{"formula": "CoRuBaAs2", "sg": "I-4m2", "xc": "LDA", "unit-cell volume [Å³]": 194.6, "number of formula units Z": 2, "volume per atom [Å³]": 19.46}